With DFT-r2SCAN, we obtain for ordered Hf0.5Zr0.5Cu (P4mm) a shear modulus of 53 GPa and an elastic modulus (E) of 141 GPa.

With MS2, we obtain for KYSeTe (R3m) (remark: doubtful: it includes the strain energy of another functional's geometry) a formation energy per atom of -1.69 eV/atom.

Calculations on SnSc5S4 (I4/m) with DFT-r2SCAN yield a Sc 3d PDOS at EF (states/eV/Sc atom) of 0.73, a Sn 5s PDOS at EF (states/eV/Sn atom) of 0.006, a Sn 5p PDOS at EF (states/eV/Sn atom) of 0.18 and a S 3p PDOS at EF (states/eV/S atom) of 0.056.

With r²SCAN+U and HSE06, we obtain for Sc2MnCoO6 (P2_1/c) a strongest IR peak position of 441 1/cm, an integrated IR intensity (strongest peak) of 1178 km/mol, an infrared intensity sum of 10310 km/mol and a frequency of the highest polar LO mode of 757 1/cm.

With DFT-r2SCAN, we obtain for Ti6CO2N3 (C2/m) an average Ti Bader charge of 1.76 e, an average C Bader charge of -2.04 e, an average O Bader charge of -1.46 e and an average N Bader charge of -1.87 e.

Calculations on Sr at the La position next to N at the O position (Sr_La–N_O) in hexagonal lanthanum oxide (P-3m1) with DFT-r2SCAN (remark: N_O–Sr_La(+6) may not be converged; the host may rearrange around N_O(+7); N_O(+7) may not be converged) yield an association energy for N_O[+7] + Sr_La[−1] -> (N_O-Sr_La)[+6] (isolated defects minus complex) of 1.43 eV.

Calculations on SrRhO3 (Pnma) with DFT-r2SCAN yield a ρ_calc of 6.53 g/cc, a decomposition energy (negative if stable) of 20 meV atom⁻¹, a cohesive energy Ec of 4.97 eV/atom and a total density of states (TDOS) at EF of 0.41 per eV per atom.

Calculations on AgMg6La2 (C2/m) with DFT-r2SCAN yield a reflectivity for light of wavelength 450 nm of 52 %, a reflectivity for light of wavelength 550 nm of 63 %, a reflectivity for light of wavelength 633 nm of 65 % and a reflectivity for light of wavelength 650 nm of 64 %.

Calculations on the (100) surface of NbHf2Si2 (P4/mbm) (outermost layer Nb, subsurface Si and, on the other side, outermost layer Si, subsurface Hf) with DFT-r2SCAN yield an average surface formation energy of 2.58 J m-2 and a mean tensile surface stress τ (in-plane average) of 1.8 N/m.

With DFT-r2SCAN, we obtain for NbIr3Ba4O12 (R-3m) an electron effective mass mn* (density of states) of 0.84 m0, an effective density of states in the conduction band at room temperature of 1.9e+19 per cm³, an energy separation between the two lowest conduction bands of 1.91 eV, a hole eff. mass of 2.3 m0, a density of states effective mass of holes of 4.7 m0 and a Nv at room temperature of 2.6e+20 per cm³.

With DFT (LDA), we obtain for WLiRbO4 (I-4) a volume of 16.5 Å3/atom.

Calculations on CaFeSb2O6 (R3) with AK13 yield a max. atomic spin moment ms of 3.709 Bohr magnetons.

With DFT-r2SCAN, we obtain for Bi2Pd9Y (P4/mmm) an average Y Bader charge of 1.75 e, an average Pd Bader charge of -0.34 e and an average Bi Bader charge of 0.67 e.

Calculations on C24H22Cu2I2N4 (P-1) with DFT-HSE06 yield a computed minimum direct band gap of 3.37 eV, a computed E_gap with SO coupling of 3.27 eV and a computed SOC-corrected minimum direct gap of 3.34 eV.

Calculations on a neutral O vacancy in Ca2Ti3O8 (C2/m) (site 4i at 0.1 0 0.41, O-rich) with DFT-r2SCAN yield an unrelaxed defect formation energy of 6.27 eV.

Calculations on Ru5La (P6/mmm) with DFT-r2SCAN yield a volume of 17.5 Å3/atom.

With DFT-r2SCAN, we obtain for Sc2S3O9 (P6_3/m) a magnitude of the S quadrupole coupling constant of 37.6 MHz and a highest S NQR frequency of 18.8 MHz.

With DFT-r2SCAN, we obtain for BeCaSbH (P3m1) a hull distance of 0.0 meV atom⁻¹, a cohesive energy Ec of 3.37 eV/atom, a ρ_calc of 4.12 g/cc and a formation energy with SOC of -0.674 eV/atom.

Calculations on the tetragonal AgGaS2(110)/tetragonal MgSiAs2(110) heterojunction with r²SCAN+rVV10 (remark: not checked against measurements) yield a barrier height for holes going from AgGaS2 to MgSiAs2 of -0.48 eV and a barrier height for electrons going from MgSiAs2 to AgGaS2 of -0.35 eV.

With r²SCAN+rVV10, we obtain for YI4 (C2/m) a volume of 49.8 Å3/atom.

Calculations on low-barium disilicate (for T = 600 K) with DFT-r2SCAN yield a κ-weighted median phonon group velocity for transport along the most conductive direction of 1.8 km s⁻¹ and a median relaxation time of heat-carrying phonons along the highest-κ direction of 0.57 ps.

With r²SCAN+rVV10 with HSE06 band edges, we obtain for a S vacancy (V_S) in Cu2Ba3Cs2Sb2S10 (C2/m) (Wyckoff position 8j (0.06, 0.14, 0.74), chemical potential limit giving the lowest defect formation energy) (remark: further charges may be stable; From another starting structure this defect rearranged the whole cell, so a lower form exists, its energies are upper limits, and its levels may be wrong) a defect formation energy of the +1 charge state for EF at the valence band edge of 0.32 eV and a defect formation energy of the 0 charge state for EF at the valence band edge of 0.22 eV.

With r²SCAN+U, we obtain for the (110) surface of VTi2O6 (P4_2/mnm) (outermost layer 3 O, subsurface Ti4V2O6) a surface energy σ of 0.72 J m-2.

Calculations on the (10-16) surface of Re3ZnN6 (P6_3/mcm) with DFT-PBEsol yield a surface energy σ of 1.35 J m-2.